Computed values

At the r2SCAN level, Fe3Pd13 in Amm2 shows an energy above hull of 17 meV/atom, a cohesive energy of 4.33 eV/atom, a states at Fermi level of 0.61 per eV per atom, an unenhanced Sommerfeld coefficient of 22.9 mJ/(mol K²) and a density of 11.06 g/cm³.